Calculated properties

| Compound | Symmetry | Case | Method | Frequency of the lowest Γ-point optical mode (negative values denote imaginary frequencies) [cm^-1] |
|---|---|---|---|---|
| tetragonal Ti2Ir2BiSb | P-4m2, No. 115 | - | optB88-vdW | 64.19 |
| chalcopyrite ZnSnP2 | I-42d | -0.8% uniaxial strain along [001] | PBEsol | 79.26 |
| Ru (ruthenium metal) | - | -1% uniaxial strain along [1-100] | GFN1-xTB (tight binding) | 155.6 |
| orthorhombic Cu2GeS2Te | Imm2, No. 44 | +2% uniaxial strain along [010] | r2SCAN | 66.11 |